{"compound": "Ba2HfReN5", "space_group": "I4/mmm", "method": "PET-MAD, harmonic, on a structure that the potential relaxed and DFT didn't", "ratio of the lowest phonon gap's upper edge to its lower (1 if there is no gap) by a learned potential": 1.1, "zero-point energy by a learned potential [meV per atom]": 59.9, "vibrational entropy at 298 K by a learned potential [J/(mol K)]": 225.0}
{"compound": "Pd-substituted Cu2Al3 (2 of 8 Cu sites)", "method": "r2SCAN", "volume change on forming from the elements [%]": 3.06, "heat of formation [eV/atom]": -0.362, "energy above competing phases [eV/atom]": -0.015}
{"compound": "Sc4SbAsSe2", "space_group": "P2/m", "method": "r2SCAN", "energy above hull [meV/atom]": 40, "cohesive energy [eV/atom]": 4.91, "states at Fermi level [per eV per atom]": 0.46, "unenhanced Sommerfeld coefficient [mJ/(mol K²)]": 8.72, "density [g/cm³]": 5.11, "formation energy with spin-orbit coupling [eV/atom]": -1.590}
{"compound": "monoclinic intermetallic Mg2Rh3Ga5", "space_group": "C2/c, no. 15", "method": "r2SCAN", "energy above hull [meV/atom]": 90, "cohesive energy [eV/atom]": 3.91, "states at Fermi level [per eV per atom]": 0.36, "unenhanced Sommerfeld coefficient [mJ/(mol K²)]": 8.4, "density [g/cm³]": 7.43}
{"compound": "tetragonal intermetallic Hf2NiAl8", "space_group": "P4/mmm, no. 123", "method": "r2SCAN", "energy above hull [meV/atom]": 26, "cohesive energy [eV/atom]": 4.63, "states at Fermi level [per eV per atom]": 0.37, "unenhanced Sommerfeld coefficient [mJ/(mol K²)]": 9.7, "density [g/cm³]": 5.88, "formation energy with spin-orbit coupling [eV/atom]": -0.439}
{"compound": "cubic zinc titanium selenide (ZnTi2Se4)", "space_group": "Fd-3m, no. 227", "method": "r2SCAN", "energy above hull [meV/atom]": 31, "cohesive energy [eV/atom]": 4.18, "states at Fermi level [per eV per atom]": 0.44, "unenhanced Sommerfeld coefficient [mJ/(mol K²)]": 7.21, "density [g/cm³]": 5.16}
{"compound": "rhombohedral intermetallic Ca3Ag2Ga7", "space_group": "R-3m, no. 166", "method": "r2SCAN", "energy above hull [meV/atom]": 79, "cohesive energy [eV/atom]": 3.05, "states at Fermi level [per eV per atom]": 0.34, "unenhanced Sommerfeld coefficient [mJ/(mol K²)]": 9.6, "density [g/cm³]": 5.79}
{"compound": "tetragonal silver copper chloride (Ag5CuCl8)", "space_group": "I-4, no. 82", "method": "r²SCAN+rVV10", "energy above hull [meV/atom]": 36, "cohesive energy [eV/atom]": 2.84, "states at Fermi level [per eV per atom]": 0.50, "unenhanced Sommerfeld coefficient [mJ/(mol K²)]": 16.7, "density [g/cm³]": 4.75}
{"compound": "SrCaMgAsBi", "space_group": "Cmc21", "method": "PBEsol", "lowest optical phonon at the zone centre (negative if imaginary) [cm⁻¹]": 42.08, "mean linear thermal expansion coefficient at 300 K [10⁻⁶/K]": 13.61, "mean Grüneisen parameter at 300 K": 1.100, "heat capacity at constant pressure at 300 K [J/(mol K)]": 121.00, "entropy at 298.15 K [J/(mol K)]": 196.45}
{"compound": "cubic manganese palladium sulfide (Mn2PdS4)", "space_group": "Fd-3m, no. 227", "method": "r2SCAN", "energy above hull [meV/atom]": 48, "cohesive energy [eV/atom]": 3.94, "states at Fermi level [per eV per atom]": 0.32, "unenhanced Sommerfeld coefficient [mJ/(mol K²)]": 5.32, "density [g/cm³]": 4.60}
{"compound": "orthorhombic intermetallic La2Pd2Au", "space_group": "Cmmm, no. 65", "method": "r2SCAN", "energy above hull [meV/atom]": 3, "cohesive energy [eV/atom]": 4.78, "states at Fermi level [per eV per atom]": 0.68, "unenhanced Sommerfeld coefficient [mJ/(mol K²)]": 8.05, "density [g/cm³]": 9.55, "formation energy with spin-orbit coupling [eV/atom]": -0.889}
{"compound": "tetragonal HfZrCN", "space_group": "P4/mmm, no. 123", "method": "PET-OMAD-S (machine-learned potential)", "entropy at 298.15 K [J/(mol K)]": 76.72}
{"compound": "tetragonal ordered MgGa0.5Al4.5", "space_group": "P4/mmm, no. 123", "method": "r2SCAN", "energy above hull [meV/atom]": 68, "cohesive energy [eV/atom]": 3.19, "states at Fermi level [per eV per atom]": 0.36, "unenhanced Sommerfeld coefficient [mJ/(mol K²)]": 5.04, "density [g/cm³]": 2.95}
{"compound": "tetragonal intermetallic SrCo4Al8", "space_group": "I4/mmm, no. 139", "method": "r2SCAN", "energy above hull [meV/atom]": 125, "cohesive energy [eV/atom]": 4.13, "states at Fermi level [per eV per atom]": 0.43, "unenhanced Sommerfeld coefficient [mJ/(mol K²)]": 13.0, "density [g/cm³]": 4.69}
{"compound": "K4CdAs2", "space_group": "R-3m", "method": "PBEsol", "entropy at 298.15 K [J/(mol K)]": 326.27}
{"compound": "monoclinic scandium tungsten arsenide (ScWAs3)", "space_group": "Cm, no. 8", "method": "PET-MAD, harmonic, at constant volume, on a structure that the potential relaxed and DFT didn't", "harmonic heat capacity at 298 K by a learned potential [J/(mol K)]": 117.5}
{"compound": "monoclinic intermetallic Rh4CoNi5(100) slab", "space_group": "C2/m, no. 12", "system": "6.4 Å slab", "method": "PBEsol+DMFT", "electronic heat capacity coefficient γ [mJ/(mol K²)]": 152.4}
{"compound": "ZrTi metallic glass (atomic ratio Zr:Ti = 67:33)", "method": "r2SCAN", "remark": "a learned potential made the glass; some cells are partly ordered", "vibrational entropy at 300 K [k_B per atom]": 4.56, "zero-point energy [meV/atom]": 26.5}
{"compound": "tetragonal intermetallic Co6PtPd", "space_group": "P4/mmm, no. 123", "system": "ε_[110] = +2.4%, uniaxial", "method": "PBEsol+DMFT", "electronic heat capacity coefficient γ [mJ/(mol K²)]": 152.56}
{"compound": "rock-salt chromium monocarbide (CrC)", "method": "PBEsol+DMFT", "electronic heat capacity coefficient γ [mJ/(mol K²)]": 9.318}
{"compound": "orthorhombic yttrium cobalt phosphide (YCo5P2)", "space_group": "Immm, no. 71", "method": "r2SCAN", "energy above hull [meV/atom]": 134, "cohesive energy [eV/atom]": 4.85, "states at Fermi level [per eV per atom]": 0.53, "unenhanced Sommerfeld coefficient [mJ/(mol K²)]": 10.08, "density [g/cm³]": 7.40}
{"compound": "trigonal calcium lanthanum aluminum silicide (CaLaAl2Si2)", "space_group": "P-3m1, no. 164", "method": "r2SCAN", "energy above hull [meV/atom]": 34, "cohesive energy [eV/atom]": 4.32, "states at Fermi level [per eV per atom]": 0.42, "unenhanced Sommerfeld coefficient [mJ/(mol K²)]": 5.94, "density [g/cm³]": 3.51}
{"compound": "rhombohedral platinum copper arsenide (Pt3CuAs8)", "space_group": "R-3, no. 148", "method": "r2SCAN", "energy above hull [meV/atom]": 53, "cohesive energy [eV/atom]": 4.05, "states at Fermi level [per eV per atom]": 0.31, "unenhanced Sommerfeld coefficient [mJ/(mol K²)]": 8.9, "density [g/cm³]": 9.58, "formation energy with spin-orbit coupling [eV/atom]": -0.389}
{"compound": "NiZrGeAs", "space_group": "P4/nmm", "method": "PBEsol+DMFT", "electronic heat capacity coefficient γ [mJ/(mol K²)]": 7.660}
{"compound": "Ce5AgSn3", "space_group": "P63/mcm", "method": "r2SCAN", "energy above hull [meV/atom]": 14, "cohesive energy [eV/atom]": 4.28, "states at Fermi level [per eV per atom]": 0.71, "unenhanced Sommerfeld coefficient [mJ/(mol K²)]": 14.94, "density [g/cm³]": 7.24, "formation energy with spin-orbit coupling [eV/atom]": -0.670}
{"compound": "rhombohedral barium titanate (BaTiO3)", "method": "r2SCAN", "isochoric heat capacity (50 K) [J/(mol K)]": 15.5, "isochoric heat capacity (100 K) [J/(mol K)]": 43.5, "isochoric heat capacity (200 K) [J/(mol K)]": 82.0, "isochoric heat capacity (298 K) [J/(mol K)]": 100.0, "isochoric heat capacity (600 K) [J/(mol K)]": 117.5, "isochoric heat capacity (1000 K) [J/(mol K)]": 122.0, "measured": "BaTiO3 (P4mm): heat capacity 102.5 J/(mol K) (298 K)"}
{"compound": "MgZnMnO4", "space_group": "Imma", "method": "r²SCAN+U", "vibrational entropy (50 K) [J/(mol K)]": 3.5, "vibrational entropy (100 K) [J/(mol K)]": 18.9, "vibrational entropy (200 K) [J/(mol K)]": 62.3, "vibrational entropy (298 K) [J/(mol K)]": 106.4, "vibrational entropy (600 K) [J/(mol K)]": 208.6, "vibrational entropy (1000 K) [J/(mol K)]": 292.6}
{"compound": "cubic barium bismuth zinc oxide (Ba2BiZnO6)", "space_group": "Fm-3m, no. 225", "method": "r2SCAN", "energy above hull [meV/atom]": 69, "cohesive energy [eV/atom]": 4.38, "states at Fermi level [per eV per atom]": 0.53, "unenhanced Sommerfeld coefficient [mJ/(mol K²)]": 12.6, "density [g/cm³]": 7.48, "formation energy with spin-orbit coupling [eV/atom]": -1.850}
{"compound": "Nb2V2B3", "space_group": "C2/m", "method": "PBEsol+DMFT", "electronic heat capacity coefficient γ [mJ/(mol K²)]": 9.296}
{"compound": "tetragonal intermetallic Ca4RhAu", "space_group": "P4/mmm, no. 123", "method": "r2SCAN", "energy above hull [meV/atom]": 67, "cohesive energy [eV/atom]": 3.32, "states at Fermi level [per eV per atom]": 0.33, "unenhanced Sommerfeld coefficient [mJ/(mol K²)]": 4.62, "density [g/cm³]": 4.42, "formation energy with spin-orbit coupling [eV/atom]": -0.458}
{"compound": "BaCa2LaRh", "space_group": "P4/mmm", "method": "r2SCAN", "energy above hull [meV/atom]": 31, "cohesive energy [eV/atom]": 3.41, "states at Fermi level [per eV per atom]": 0.85, "unenhanced Sommerfeld coefficient [mJ/(mol K²)]": 10.00, "density [g/cm³]": 4.02}
{"compound": "Ti5VZn2", "space_group": "I4/mmm", "method": "r2SCAN", "energy above hull [meV/atom]": 45, "cohesive energy [eV/atom]": 3.97, "states at Fermi level [per eV per atom]": 0.75, "unenhanced Sommerfeld coefficient [mJ/(mol K²)]": 14.08, "density [g/cm³]": 5.43}